DFT results

* monoclinic Pb$_2$LaNbO$_6$ in C2/m: MACE-MPA-0 (machine-learned potential) unit cell volume 318.3 Å³, number of atoms in the cell 20
* orthorhombic Y$_2$MgCu$_2$ in Cmmm: r2SCAN volume of the conventional unit cell (Z = 2) 219.1 Å³, volume per atom 21.91 Å³
* hexagonal Zr$_3$Pd$_2$PtIn$_3$ in P-62m: r2SCAN+rVV10 unit-cell volume (9 atoms) 174.1 Å³, volume per atom 19.34 Å³
* orthorhombic Zr$_3$O in Imma: r2SCAN unit-cell volume 287.8 Å³, number of atoms in the cell 16
* orthorhombic WCo$_5$Pt$_6$ in Cmmm: EAM (force field) unit-cell volume 323.1 Å³, number of atoms in the cell 24, volume per atom 13.46 Å³
* tetragonal MgZnSe$_2$ in P-4m2: PET-MAD-S 1.6 (machine-learned potential) conventional cell volume 97.88 Å³, number of formula units Z 1
* covellite copper(II) sulfide in P6$_3$/mmc: r2SCAN+D3 unit-cell volume 197.4 Å³, number of formula units Z 6
* orthorhombic VMnCoPt in Pmmm: LDA volume of the unit cell 46.94 Å³, number of formula units Z 1, volume per atom 11.73 Å³